ZnRhCuSi (space group F-43m) by r²SCAN -> conventional cell volume 203.9 Å³, number of formula units Z 4
wurtzite zinc oxide (space group P6_3mc) by r²SCAN -> conventional cell volume (Z = 2) 47.51 Å³
BiGaO3 (space group R3c) by DFT-LDA -> conventional cell volume (hexagonal axes, Z = 6) 350.2 Å³
Sn (tin) (space group Ia-3) by r²SCAN -> conventional cell volume (16 atoms) 515.2 Å³
TiNb2Ru3 (space group P4/mmm) by r²SCAN -> conventional cell volume 91.87 Å³, number of atoms in the cell 6, volume per atom 15.31 Å³
CrPt2 (space group Immm) by r²SCAN+rVV10 (remark: not the ground state; doubtful) -> conventional cell volume 82.84 Å³, number of atoms in the cell 6
NaLi2Sc4W5Co2 (space group P4/mmm) by r²SCAN -> conventional cell volume 265.3 Å³, number of formula units Z 1, volume per atom 18.95 Å³
ScCrPd6 (space group P4/mmm) by r²SCAN -> conventional cell volume 122.2 Å³, number of formula units Z 1
MgSc2Fe (space group P4/mmm) by DFT-LDA -> conventional cell volume 73.37 Å³, number of atoms in the cell 4, volume per atom 18.34 Å³
FeOHCl2 (space group P1) by r²SCAN+rVV10 -> conventional cell volume 165.5 Å³, number of atoms in the cell 10
TiAg (space group P4/nmm) by GGA-PBEsol -> conventional cell volume 65.63 Å³, number of formula units Z 2
GaAl3N4 (space group P-43m) by r²SCAN -> conventional cell volume 85.28 Å³, number of formula units Z 1
TaNiSi (space group F-43m) by r²SCAN -> conventional cell volume (Z = 4) 178.4 Å³
ilmenite-type CoMnO3 by PBE+U -> conventional cell volume (hexagonal axes, 30 atoms) 300.3 Å³
LaPb3 (space group Pm-3m) by GGA-PBEsol -> conventional cell volume (4 atoms) 116.3 Å³
PrSm2TaO7 (space group Cmcm) by PBE0 -> conventional cell volume 620.4 Å³, number of formula units Z 4